DFT results

- Sc3NiAl5 (space group #189): SevenNet-l3i5 (machine-learned potential) conventional cell volume 159.6 Å³, number of formula units Z 1
- InGa5ScSb7 (space group #160): GAM conventional cell volume (hexagonal axes, Z = 3) 1407 Å³, volume per atom 33.49 Å³
- WMoN2 (space group #25): PBE conventional cell volume 41.09 Å³, number of formula units Z 1
- CuGa4As3Te2 (space group #119): r2SCAN+rVV10 conventional cell volume (Z = 2) 484.4 Å³, volume per atom 24.22 Å³
- FeAsTe (space group #14): MS0 conventional cell volume 210.7 Å³, number of atoms in the cell 12
- ordered Ag2S0.5Te0.5 (space group #166): PBE conventional cell volume (hexagonal axes, 18 atoms) 410.6 Å³
- Nb6GaSn (space group #200): r2SCAN conventional cell volume (Z = 1) 143.6 Å³, volume per atom 17.95 Å³
- ThNi2 (space group #227): AM05 conventional cell volume (24 atoms) 374.5 Å³
- FeCo3Al2 (space group #123): MACE-MPA-0 (machine-learned potential) conventional cell volume (6 atoms) 69.99 Å³
- CrRh2Te4 (space group C2/m): r2SCAN conventional cell volume (14 atoms) 326.9 Å³
- ZnIn2SnSb4 (space group #82): r2SCAN+rVV10 conventional cell volume (80 atoms) 2628 Å³, volume per atom 32.85 Å³
- Sc2ZrPd (space group #123): PBEsol conventional cell volume 79.92 Å³, number of atoms in the cell 4, volume per atom 19.98 Å³
- Ti6AuPd (space group #200): r2SCAN conventional cell volume 129.8 Å³, number of atoms in the cell 8
- CSi3 (space group P-3m1): LDA conventional cell volume 113.3 Å³, number of atoms in the cell 8
- InAlSe2 (space group #140): r2SCAN+rVV10 conventional cell volume 401.3 Å³, number of formula units Z 4
- HfTiMnIr (space group #99): MACE-MPA-0 (machine-learned potential) conventional cell volume (4 atoms) 60.79 Å³
- PbRu2SnO6 (space group #123): SevenNet-0 (machine-learned potential) conventional cell volume 126.3 Å³, number of formula units Z 1
- B2 PdCu (space group Pm-3m): LDA conventional cell volume (Z = 1) 25.27 Å³, volume per atom 12.64 Å³
- Au3InBi2 (space group #63): r2SCAN conventional cell volume (Z = 4) 592.4 Å³
- Th2SnO2 (space group #139): r2SCAN conventional cell volume 207.9 Å³, number of formula units Z 2
- K3SF (space group #221): r2SCAN conventional cell volume (Z = 1) 126.3 Å³
- Te2Se2O3 (space group #19): r2SCAN+rVV10 conventional cell volume (Z = 8) 1156 Å³
- Co6AlGe (space group P4/mmm): PBEsol conventional cell volume (Z = 1) 88.00 Å³
- Rb2WClI2Br3 (space group #42): PET-OMAD-S (machine-learned potential) conventional cell volume 1187 Å³, number of atoms in the cell 36